Computed values

1. Ba2Ir3O9 (space group I23), neutral Ir vacancy, in the iridium-rich limit: r2SCAN E_form 3.76 eV